At the PBE level, L10 FePt in P4/mmm shows a total spin moment per formula unit of 3.21 μB. According to r2SCAN, Na2FeIO6 in R-3 has a total spin moment per formula unit of 0.00 μB.